Simulation summary

Formula, Symmetry, Method, Result
BC8 germanium, -, GFN1-xTB (tight binding), volume of the conventional unit cell (16 atoms) 361.1 Å³
mercury magnesium telluride (Hg3MgTe4), "R3m, #160", DFT-PBEsol, "unit cell volume (hexagonal axes, 24 atoms) 823.5 Å³"
monoclinic yttrium oxytungstate, -, r2SCAN+rVV10, unit cell volume (Z = 4) 443.5 Å³
full-Heusler YPd2Sb, -, DFT-r2SCAN, unit cell volume (16 atoms) 310.7 Å³; volume per atom 19.42 Å³
As1 Cu3 Se4, "P-43m, #215", DFT-r2SCAN, volume of the unit cell 171.6 Å³; number of formula units Z 1
cesium rubidium rhenium oxide (CsRb2ReO4), "I-4, #82", r2SCAN-L, unit-cell volume 349.0 Å³; number of atoms in the cell 16; volume per atom 21.81 Å³
CdIn2F4, I4/mmm, r2SCAN+rVV10, unit cell volume 226.5 Å³; number of atoms in the cell 14
theta-alumina, -, DFT-PBE, volume of the unit cell 193.0 Å³; number of atoms in the cell 20
Cd4 Hg1 S1 Se4, "R3m, #160", Stillinger-Weber (force field), unit cell volume (hexagonal axes) 815.5 Å³; number of atoms in the cell 30
silver titanium sulfide (AgTi4S8), "F-43m, #216", DFT-r2SCAN, unit cell volume 1039 Å³; number of atoms in the cell 52
Cl1 O8 Pb2 Se2 V1, "P21, #4", DFT (LDA), conventional cell volume 412.4 Å³; number of formula units Z 2; volume per atom 14.73 Å³
titanium tin platinum selenide (TiSnPtSe6), "P312, #149", SCAN+rVV10, unit cell volume (9 atoms) 217.3 Å³; volume per atom 24.15 Å³
3R-tantalum diselenide, "R3m, #160", r2SCAN+rVV10, unit cell volume (hexagonal axes) 201.0 Å³; number of atoms in the cell 9
nickel orthosilicate spinel, -, DFT-PBEsol, cell volume (Z = 8) 516.1 Å³
IrSnBi3Br2, C2/m, DFT-PBE, cell volume V (28 atoms) 996.0 Å³; volume per atom 35.57 Å³
WNb intermetallic, "Pm-3m, #221", DFT-PBEsol, unit cell volume 32.87 Å³; number of atoms in the cell 2